Calculated properties

## Cd$_3$HgTe$_6$Zn$_2$ (Cm), ε$_{biax}$ = +3% in the (100) plane, all other strains zero
HSE06 results
remark: without LO-TO splitting
highest zone-center phonon frequency: 160 cm-1

## Ga$_3$IrLa$_4$ (Pmm2)
r2SCAN results
plasma frequency: 2.45 eV
rms Fermi velocity: 2.56 ×10⁵ m/s
resistivity times mean free path: 23.8 ×10⁻¹⁶ Ω m²
lowest plasma frequency: 1.89 eV
highest plasma frequency: 2.71 eV
resistivity times mean free path along best axis: 20.1 ×10⁻¹⁶ Ω m²

## At$_6$LaLi$_3$ (C2), neutral vacant Li site ($\mathrm{Va_{Li}}$) (site 2 of 3), pure-element reservoirs, 30-atom supercell
optPBE-vdW results
remark: doubtful: it includes the strain energy of another functional's geometry
formation energy: 2.89 eV

## Mn$_3$PtS$_8$ (R$\bar{3}$m)
LDA results
largest spin moment on one atom: 2.946 μB

## BaCdF$_4$ (Cmcm), same cell size and shape as BaMgF$_4$
r²SCAN+D3(BJ) results
calculated band gap: 4.54 eV

## Al$_2$CTa$_3$ (P4$_1$32), Al 2p3/2 level
HSE06 results
binding energy from the Fermi level: 72.62 eV

## NiScSn(10$\bar{1}$0) surface (P$\bar{6}$2m), Sc termination above Ni
r2SCAN results
outer atoms move out from slab middle (Sc): -0.13 Å

## anti-bixbyite Be$_3$N$_2$
r2SCAN results
highest polar longitudinal frequency: 1070 cm-1